HSE06+SOC gives the GaP/AlxGa1−xP (x = 0.3125) heterojunction, strained to Al0.5Ga0.5P (001) a barrier height for electrons going from the first layer to the second layer of -0.155 eV, a barrier height for holes going from the first layer to the second layer of 0.196 eV, a theoretical bandgap of the first layer of 2.18 eV and a theoretical bandgap of the second layer of 2.22 eV.
r²SCAN+rVV10 gives the IrO2(110)/Ag2SiS3(001) interface a shortest nearest-neighbor distance across the interface of 2.27 angstrom and an interface dipole barrier of 0.61 eV.
r2SCAN predicts that K3Ca2SbO6 (space group C2/m, monoclinic) has an average net Bader charge per K atom of 0.81 e, an average net Bader charge per Ca atom of 1.56 e, an average net Bader charge per Sb atom of 2.92 e and an average net Bader charge per O atom of -1.41 e.
optPBE-vdW gives Ga3AlAs2Sb2 (space group P3m1) (-1% biaxial strain in the (11-20) plane) a lowest optical-branch frequency at the BZ center (negative for an imaginary mode) of 34.78 cm⁻¹.